DFT results

Crystal	Space group	System	Functional	Remark	Formation energy ΔEf with the Fermi level at the center of the bandgap [eV]
AgZn3InS5	P1	Al on Zn's site, site 1a at 0.5 0.94 0.79, in the growth that favours it most	r2SCAN with HSE06 band edges	further charges may be stable	0.03
CdGaSbSe	No. 160	lithium on the cadmium site (LiCd), at the defect's most favorable μ limit	r2SCAN+rVV10 with HSE06 band edges	-	0.33
FeSi₄As₄	No. 1	sulfur on the arsenic site (SAs), 1a site at x = 0.16, y = 0.02, z = 0.31, growth conditions giving the lowest defect formation energy	r2SCAN with HSE06 band edges	-	0.67
Ca₂AuSb	No. 225	calcium vacancy (VCa), at the defect's most favorable μ limit	r2SCAN+rVV10 with HSE06 band edges	-	0.31